First-principles data

## GeTi$_{2}$SnO$_{6}$ (space group Fm$\bar{3}$m, cubic)
PBEsol results
cell volume V: 462.8 Å³
number of formula units Z: 4

## Sc$_{2}$CI$_{2}$ (space group R$\bar{3}$m, rhombohedral)
optB86b-vdW results
cell volume V (hexagonal axes): 343.5 Å³
number of formula units Z: 3

## VPd3 (space group Pm-3m)
PET-OMat-S (machine-learned potential) results
cell volume V: 59.15 Å³
number of atoms in the cell: 4

## BaCdO2 (space group R-3m)
r²SCAN results
cell volume V (hexagonal axes): 199.7 Å³
number of formula units Z: 3
volume per atom: 16.64 Å³

## BeCdZn$_{2}$S$_{4}$ (space group Amm2, orthorhombic)
PBEsol results
cell volume V: 307.3 Å³
number of formula units Z: 2
volume per atom: 19.20 Å³

## Sr2PtAl (space group Amm2)
HSE06 results
cell volume V: 242.5 Å³
number of atoms in the cell: 8

## ZrSe2 (space group Fm-3m)
GFN1-xTB (tight binding) results
cell volume V: 277.8 Å³
number of atoms in the cell: 12
volume per atom: 23.15 Å³

## Cs$_{2}$PbF$_{6}$ (space group Fm$\bar{3}$m, cubic)
PBE results
cell volume V: 854.3 Å³
number of formula units Z: 4

## NaZn$_{4}$As$_{3}$ (space group R$\bar{3}$m, rhombohedral)
PBEsol results
cell volume V (hexagonal axes, 24 atoms): 477.1 Å³

## ScTi$_{5}$C$_{4}$N$_{2}$ (space group Pmmm, orthorhombic)
r²SCAN results
cell volume V (12 atoms): 123.5 Å³

## ordered Zr$_{0.5}$Ti$_{0.5}$O$_{2}$ (space group Pmma, orthorhombic)
rigid-ion Morse (force field) results
cell volume V: 155.7 Å³
number of atoms in the cell: 12

## BaRhO6I (space group P312)
PBEsol results
cell volume V: 136.3 Å³
number of atoms in the cell: 9
volume per atom: 15.15 Å³

## WS$_{3}$ (space group Pm$\bar{3}$m, cubic)
PBEsol results
cell volume V (Z = 1): 100.1 Å³

## ordered Ga$_{0.75}$Al$_{0.25}$N (space group P$\bar{4}$3m, cubic)
PBEsol results
cell volume V (8 atoms): 89.26 Å³

## In2Ge2Te5 (space group P312)
r²SCAN+rVV10 results
cell volume V (54 atoms): 1736 Å³

## TiWRu$_{4}$Al$_{2}$ (space group P4/mmm, tetragonal)
GAM results
cell volume V: 112.4 Å³
number of atoms in the cell: 8

## CdAlS$_{2}$Cl (space group P2/m, monoclinic)
WC results
cell volume V (5 atoms): 111.6 Å³

## Al$_{5}$N$_{2}$Sb$_{2}$P (space group Cm, monoclinic)
PBEsol results
cell volume V: 358.7 Å³
number of formula units Z: 2

## Pt$_{2}$Pb$_{5}$ (space group R$\bar{3}$m, rhombohedral)
HSE06 results
cell volume V (hexagonal axes, Z = 3): 561.3 Å³

## W$_{2}$MoS$_{9}$ (space group Cmmm, orthorhombic)
PBE results
cell volume V (24 atoms): 672.8 Å³

## In3BAsSb3 (space group R3m)
PBEsol results
cell volume V (hexagonal axes): 688.3 Å³
number of atoms in the cell: 24
volume per atom: 28.68 Å³

## GeSi4C5 (space group I-4)
SevenNet-l3i5 (machine-learned potential) results
cell volume V: 217.2 Å³
number of formula units Z: 2

## ZnWSiN$_{4}$ (space group Pm, monoclinic)
r²SCAN results
cell volume V (70 atoms): 695.8 Å³

## InV$_{4}$Se$_{8}$ (space group F$\bar{4}$3m, cubic)
r²SCAN results
cell volume V (Z = 4): 1160 Å³